With r²SCAN+D4, we obtain for S$_4$O$_{12}$ (P$\bar{4}$2$_1$c, #114) a bulk modulus of 14 GPa.

Calculations on InCuGd (P$\bar{6}$2m, #189) with r2SCAN yield a bulk modulus of 80 GPa.

Calculations on Rb$_3$SbTe$_4$ (Pnma, #62) with r²SCAN+rVV10 yield a bulk modulus of 13 GPa.

Calculations on CaBa$_2$SeO$_6$ (Fm$\bar{3}$m, #225) with r2SCAN yield a bulk modulus of 123 GPa.

With PET-OMAD-S (machine-learned potential), we obtain for GaCd$_2$AgS$_4$ (I$\bar{4}$2m, #121) a bulk modulus of 63 GPa.

Calculations on Pb2B2S5 (P41212) with r2SCAN yield a bulk modulus of 42 GPa.

With r2SCAN, we obtain for Zn$_4$Rh$_5$Ti (P4/mmm, #123) a bulk modulus of 199 GPa.

With r2SCAN, we obtain for Ga$_2$Rb$_2$Sb$_2$O$_7$ (P$\bar{3}$m1, #164) a bulk modulus of 48 GPa.